Simulation summary

Formula, Symmetry, Functional, Ideal solar cell efficiency for a 0.5 μm thick absorber with direct absorption only [%]
K2UMoO6, I4/mmm, r²SCAN+U shifted to the HSE06 gap, 22.1